Simulation summary

alpha-SrTa₂O₆ was studied in PBE+D3, where its cell volume V equals 476.6 Å³ and its number of atoms in the cell equals 36.
In2GaAs3 (space group P3m1) was studied in GGA-PBEsol, where its cell volume V equals 158.4 Å³, its number of formula units Z equals 1 and its volume per atom equals 26.40 Å³.